First-principles data

## orthorhombic Pt₃In intermetallic in Cmmm, No. 65
HSE06 results
remark: doubtful: it includes the strain energy of another functional's geometry
energy relative to the Pm-3m structure: 89.73 meV/atom